formula; space group; functional; result
ZrTiPt2Si2; P-4m2, tetragonal; N12; "volume of the unit cell 104.5 Å³; number of formula units Z 1"
MgAu2Al; Fm-3m, cubic; PET-OMAD-S (machine-learned potential); "unit cell volume 263.9 Å³; number of atoms in the cell 16"
Ta5Ga3N; P63/mcm, hexagonal; r2SCAN; "unit cell volume 269.1 Å³; number of formula units Z 2; volume per atom 14.95 Å³"
SrB2O4; P21/c, monoclinic; r2SCAN; "unit-cell volume (28 atoms) 282.0 Å³; volume per atom 10.07 Å³"
Pb2CGe; R3m, rhombohedral; PET-MAD-S 1.6 (machine-learned potential); "cell volume (hexagonal axes) 303.2 Å³; number of formula units Z 3"
LaScSb; P4/nmm, tetragonal; SevenNet-l3i5 (machine-learned potential); "volume of the unit cell 173.8 Å³; number of formula units Z 2"
BaSr3Ti4O12; P4/mmm; r2SCAN; "cell volume V 242.6 Å³; number of formula units Z 1"
SrZn2Sb2; P-3m1, trigonal; PBE+rVV10L; "unit cell volume 137.1 Å³; number of formula units Z 1; volume per atom 27.43 Å³"
Ba2CaWS6; I4/m, tetragonal; PBEsol; "volume of the conventional unit cell (20 atoms) 484.4 Å³; volume per atom 24.22 Å³"
Sc2RuBi; P4/mmm, tetragonal; MACE-MPA-0 (machine-learned potential); "unit-cell volume 85.94 Å³; number of atoms in the cell 4"
Zr6GaGe; P-6m2, hexagonal; PBEsol; "unit cell volume 158.4 Å³; number of formula units Z 1; volume per atom 19.81 Å³"
NaLiInSbS4; P2/m, monoclinic; PET-OMAD-S (machine-learned potential); "unit cell volume (8 atoms) 162.4 Å³; volume per atom 20.29 Å³"
ZrPd2P2; P-3m1, trigonal; PBEsol; "unit cell volume (Z = 1) 80.66 Å³; volume per atom 16.13 Å³"
cubic BAs; F-43m; PBE; volume of the unit cell (8 atoms) 111.2 Å³
HfTaB2; Amm2; r2SCAN; unit cell volume (Z = 2) 96.03 Å³
D022 TaAl3; I4/mmm; PBE0; "cell volume 125.3 Å³; number of formula units Z 2"